## LaMn4Si2 in Cmmm
r²SCAN results
elastic constant (C44): 80.6 GPa
elastic constant (C55): 76.6 GPa
elastic constant (C66): 82.2 GPa

## NbRh in P2/m
r²SCAN results
elastic constant (C11): 370 GPa
elastic constant (C12): 146 GPa
elastic constant (C13): 166 GPa
elastic constant (C22): 371 GPa
elastic constant (C23): 182 GPa
elastic constant (C33): 359 GPa

## FeRh6Al5 in Cmmm
r²SCAN results
elastic constant (C44): 122 GPa
elastic constant (C55): 122 GPa
elastic constant (C66): 102 GPa

## Y2FeNiAl4 in Amm2
r²SCAN results
elastic constant (C44): 48.5 GPa
elastic constant (C55): 56.5 GPa
elastic constant (C66): 91.2 GPa